First-principles data

- GaIn₂Te₂Se (#164), (112̄0) plane strained biaxially by +1.5%: PBEsol free-carrier plasma energy averaged over all directions 6.293 eV, orientationally averaged ρλ figure of merit 12.13 10⁻¹⁶ Ω m², total energy per atom referenced to zero strain 2.549 meV per atom, ⟨σ_∥⟩ (tension positive) 1.193 GPa